Calculated properties

At the DFT (r2SCAN) level, A15 Ta3Au shows a μ0M of 0.071 T and a spin polarization ratio at the Fermi level of 2 %.

At the r2SCAN+U level, AcCo2PaO6 in R-3 shows a μ0M of 0.45 T.

At the DFT (r2SCAN) level, Fe3Ni2Pd3 in Pmmm shows a μ0M of 1.34 T and a spin polarization ratio at the Fermi level of -46 %.

According to r2SCAN+U+rVV10, Ag3MoCl7 in Cm has a μ0M of 0.084 T.

At the DFT (r2SCAN) level, Hf2Ni3Zn2 in R-3m shows a μ0M of 0.053 T and a spin polarization ratio at the Fermi level of 35 %.

At the DFT (r2SCAN) level, Mg14MnAl in Amm2 shows a μ0M of 0.13 T and a spin polarization ratio at the Fermi level of -11 %.

According to DFT (r2SCAN), LiPtF6 in R-3 has a μ0M of 0.12 T and a spin polarization ratio at the Fermi level of -100 %.

At the r2SCAN+U level, BaMoF7 in P21/c shows a μ0M of 0.085 T.